formula	space group	theory	result
HfW3Fe8	P3m1	r²SCAN	density of states at the Fermi level with spin-orbit coupling 0.84 per eV per atom; E_coh with spin-orbit coupling 5.40 eV per atom
Pd6TiHf	P4/mmm	r²SCAN	density of states at the Fermi level with spin-orbit coupling 0.19 per eV per atom